According to r²SCAN, YScPd2Ga2 [P-3m1, No. 164] has a D(EF) of 0.52 per eV per atom.

According to r²SCAN, Sr2PtZn3Al4 [P-4m2, No. 115] has an imaginary part of the interband dielectric function at 3 eV of 9.9 and an imaginary part of the interband dielectric function at 5 eV of 5.0.

According to LDA, YIn3 [I4/mmm] has a D(E) averaged from about 0.2 eV below to about 0.2 eV above EF of 0.522 states/eV per atom and an average band velocity magnitude at EF of 7.246 10⁵ m/s.

At the r²SCAN+rVV10 with HSE06 band edges level, hydrogen in an interstitial position in CaYCuTeSe2 [Cmcm, No. 63] (in the growth that favours it most) (remark: further charges may be stable) shows an energy of defect formation with the Fermi level at the gap centre of 2.04 eV.